{"formula": "AgAuCr₂Se₄", "sg": "P-6m2", "xc": "HSE06", "calculated least direct gap [eV]": 1.93, "calculated band gap with spin-orbit coupling [eV]": 1.05}
{"formula": "TiPo₃O₈", "sg": "Ia-3", "xc": "HSEsol", "calculated least direct gap [eV]": 4.28, "calculated band gap with spin-orbit coupling [eV]": 3.64, "density [g/cm³]": 8.64, "energy above competing phases [meV/atom]": 13}